First-principles data

Crystal & Symmetry & Theory & Maximum phonon frequency (r2SCAN) [1/cm] & DFT (r2SCAN) frequency of the lowest-lying period-doubling lattice mode (imaginary taken as negative) [1/cm] & Upper bound over lower bound of the lowest forbidden phonon frequency range (DFT-r2SCAN, 1 if there is none) & one-dimensional root-mean-square displacement of germanium at 0 K from r2SCAN [Å] & Ge phonon band center from r2SCAN [1/cm] & Mean force constant of Ge (r2SCAN) [N/m] \\
\hline
Pt4NaGe2 & P4_2/mnm & r2SCAN, harmonic & 242 & 33 & 1.21 & 0.0393 & 183 & 158 \\